{"compound": "Ti4C2SSe", "space_group": "P-6m2", "method": "r2SCAN+D3(BJ)-ATM", "unit cell volume [Å³]": 102.4, "number of formula units Z": 1}